FePtO3 [Cmmm] | DFT-PBEsol | volume of the conventional unit cell: 213.4 Å³ | number of formula units Z: 4 | volume per atom: 10.67 Å³
WGe [P-6m2] | DFT-PBEsol | volume of the unit cell: 31.21 Å³ | number of atoms in the cell: 2